DFT results

1. Sr8As5Cl (I-4): DFT-HSE06 calculated minimum vertical gap between the valence and conduction bands 1.82 eV, calculated E_g^SOC 1.75 eV
2. SiP2O7 (P-1): DFT-HSE06 calculated minimum vertical gap between the valence and conduction bands 8.07 eV, calculated E_g^SOC 8.03 eV
3. Fr4AuBr3 (Cmmm): DFT-HSE06 calculated minimum vertical gap between the valence and conduction bands 3.85 eV, calculated E_g^SOC 3.57 eV, calculated lowest direct bandgap including spin-orbit interaction 3.77 eV
4. Li3CeTe3 (R-3): DFT-HSE06 calculated minimum vertical gap between the valence and conduction bands 3.03 eV
5. Na4SrSi3O9 (R32): DFT-r2SCAN calculated minimum vertical gap between the valence and conduction bands 5.03 eV
6. FrAuBr3 (I4/mmm): DFT-HSE06 calculated minimum vertical gap between the valence and conduction bands 0.91 eV, calculated E_g^SOC 0.86 eV, calculated lowest direct bandgap including spin-orbit interaction 0.90 eV
7. Cu2ZnSiTeSe3 (Cm): DFT-HSE06 calculated minimum vertical gap between the valence and conduction bands 1.37 eV, calculated E_g^SOC 1.29 eV, mass per unit volume 5.33 g/cc, energy relative to competing phases 17 meV per atom
8. FeOF (Pmc2_1): DFT-HSE06 calculated minimum vertical gap between the valence and conduction bands 3.87 eV